DFT results

Q: What does r2SCAN+rVV10 give for CaHfN2 (R-3m)?
A: The net magnetic moment is 0.00 μB per formula unit.

Task: estimate the r2SCAN+U result for Ti2GeO3 (Cmc2_1, no. 36).
Answer: magnetic moment 0.00 μB per formula unit

Q: What does AM05 give for CoPt5Ni4 (P4/mmm) (remark: another spin order may be lower)?
A: The magnetic moment is 6.41 μB/formula unit.

Task: estimate the DFT-r2SCAN result for Y3Hf5N8 (R-3m, no. 166).
Answer: magnetic moment 0.00 μB/formula unit

Q: What does DFT-r2SCAN give for NaOs3O9 (P-3m1, no. 164)?
A: The net moment per formula unit is 0.00 μB.

Q: What does r2SCAN+U give for Mn2Sb2O7 (P3121)?
A: The total magnetic moment is 0.00 μB/formula unit.

Task: estimate the DFT-r2SCAN result for Ni2SiP3 (P21).
Answer: total spin moment per formula unit 0.00 μB

Task: estimate the DFT-HSE06 result for La3Si6N11 (P4bm, no. 100).
Answer: magnetic moment 0.00 μB per formula unit